Calculated properties

With DFT (r2SCAN), we obtain for monoclinic K<sub>3</sub>Sr<sub>2</sub>TcO<sub>6</sub> (potassium strontium technetium oxide) in C2/m, #12 an electron density of states mass of 15 m_e, an effective density of conduction states at 300 K of 1.4e+21 per cm³, a distance to the next conduction band of its spin of 0.76 eV, a hole mass of 8.1 m_e, a hole density of states mass of 14 m_e and an effective density of valence states at 300 K of 1.4e+21 per cm³.
Calculations on trigonal BaMn<sub>2</sub>F<sub>6</sub> (barium manganese fluoride) in P-31m, #162 with r2SCAN+U yield an electron density of states mass of 0.34 m_e, an effective density of conduction states at 300 K of 4.9e+18 per cm³, a distance to the next conduction band of its spin of 2.55 eV, a distance to the conduction bottom of the other spin of 0.63 eV, a hole mass of 11 m_e and a hole density of states mass of 9.7 m_e.
With r2SCAN+rVV10, we obtain for orthorhombic Cs<sub>4</sub>AuBr<sub>3</sub> (cesium gold bromide) in Cmmm, #65 an electron density of states mass of 1.3 m_e, an effective density of conduction states at 300 K of 3.8e+19 per cm³, a distance to the next conduction band of 0.40 eV, a hole mass of 4.8 m_e, a hole density of states mass of 5.7 m_e and an effective density of valence states at 300 K of 3.4e+20 per cm³.
Calculations on rhombohedral Sr<sub>2</sub>SeS in R-3m, #166 with r2SCAN+rVV10 yield an electron density of states mass of 1.0 m_e, an effective density of conduction states at 300 K of 2.5e+19 per cm³, a distance to the next conduction band of 2.57 eV, a hole mass of 0.88 m_e, a hole density of states mass of 1.4 m_e and an effective density of valence states at 300 K of 4.2e+19 per cm³.
With DFT (r2SCAN), we obtain for orthorhombic SrPdP<sub>2</sub>O<sub>7</sub> in Imma, #74 an electron density of states mass of 7.3 m_e, an effective density of conduction states at 300 K of 4.9e+20 per cm³, a distance to the next conduction band of 0.18 eV, a hole mass of 0.99 m_e, a hole density of states mass of 6.0 m_e and an effective density of valence states at 300 K of 3.7e+20 per cm³.
Calculations on CaBeAsH in R-3m with DFT (r2SCAN) yield an electron density of states mass of 1.1 m_e, an effective density of conduction states at 300 K of 2.9e+19 per cm³, a distance to the next conduction band of 1.23 eV, a hole mass of 0.44 m_e, a hole density of states mass of 1.1 m_e and an effective density of valence states at 300 K of 2.7e+19 per cm³.
Calculations on rhombohedral Sr<sub>3</sub>AcRhO<sub>6</sub> (strontium actinium rhodium oxide) in R-3c, #167 with DFT (r2SCAN) yield an electron density of states mass of 13 m_e, an effective density of conduction states at 300 K of 1.2e+21 per cm³, a distance to the next conduction band of 0.00 eV, a hole mass of 3.5 m_e, a hole density of states mass of 7.0 m_e and an effective density of valence states at 300 K of 4.6e+20 per cm³.
Calculations on Fr3NpF6 in C2/m with DFT (r2SCAN) yield an electron density of states mass of 0.27 m_e, an effective density of conduction states at 300 K of 3.6e+18 per cm³, a distance to the next conduction band of its spin of 1.12 eV, a distance to the conduction bottom of the other spin of 0.07 eV, a hole density of states mass of 20 m_e and an effective density of valence states at 300 K of 2.3e+21 per cm³.
Calculations on monoclinic GaCrF<sub>5</sub> (gallium chromium fluoride) in C2/c, #15 with r2SCAN+U yield an electron density of states mass of 1.4 m_e, an effective density of conduction states at 300 K of 4.2e+19 per cm³, a distance to the next conduction band of its spin of 1.93 eV, a hole density of states mass of 38 m_e, an effective density of valence states at 300 K of 5.8e+21 per cm³ and a distance to the next valence band of its spin of 0.62 eV.
With r2SCAN+rVV10, we obtain for Rb2PuBr4Cl2 in C2/m an electron density of states mass of 14 m_e, an effective density of conduction states at 300 K of 1.3e+21 per cm³, a distance to the next conduction band of its spin of 0.20 eV, a hole mass of 6.7 m_e, a hole density of states mass of 8.3 m_e and an effective density of valence states at 300 K of 6e+20 per cm³.
With DFT (r2SCAN), we obtain for tetragonal AgCu<sub>2</sub>InF<sub>8</sub> (silver copper indium fluoride) in I-4, #82 an electron density of states mass of 11 m_e, an effective density of conduction states at 300 K of 9.5e+20 per cm³, a distance to the next conduction band of its spin of 0.07 eV, a distance to the conduction bottom of the other spin of 1.43 eV, a hole mass of 10 m_e and a hole density of states mass of 12 m_e.
With r2SCAN+rVV10, we obtain for monoclinic FrK<sub>5</sub>Br<sub>6</sub> (francium potassium bromide) in C2/m, #12 an electron density of states mass of 0.38 m_e, an effective density of conduction states at 300 K of 5.8e+18 per cm³, a distance to the next conduction band of 1.76 eV, a hole mass of 4.8 m_e, a hole density of states mass of 5.3 m_e and an effective density of valence states at 300 K of 3e+20 per cm³.